Experimentally, Th3N4 (R-3m) has a formation enthalpy of -309.6 kcal/mol (298 K, reaction bomb calorimetry). At the MS2 level, Th3N4 (space group R-3m) shows a ΔEf of -1.61 eV per atom.

According to HSE06 hybrid DFT, triclinic Cl2Re3S4Tl (space group P-1, triclinic) has a calculated VBM–CBM gap of 2.47 eV.

According to Boltzmann equation in PET-MAD, on a structure that the potential relaxed and DFT didn't, ScAlO3 (space group C2/m) (temperature: 300, grain: 20) has an off-diagonal share of the lattice thermal conductivity at 300 K in an MLIP-based BTE calculation of 1.51 %, a four-phonon scattering fraction for heat-carrying phonons at 300 K (BTE, MLIP) of 3.3 %, a phonon mean-free-path at a normalised accumulated thermal conductivity of 0.5 at 300 K (Peierls–Boltzmann equation, ML interatomic potential) of 46.7 nm, an a-axis lattice thermal conductivity at 300 K (BTE, machine-learned potential) of 15.06 W/(m K), a κ_lat along the b axis at 300 K from the phonon Boltzmann equation with a machine-learned potential of 34.15 W/(m K) and a c-axis lattice thermal conductivity at 300 K from the Boltzmann transport equation with a machine-learned potential of 21.29 W/(m K).

According to r2SCAN meta-GGA, monoclinic Cu2O5Ti2 (space group C2/m, monoclinic) has a D_calc of 4.76 g cm⁻³, an energy relative to competing phases of 32 meV/atom and a cohesive energy of 5.84 eV per atom.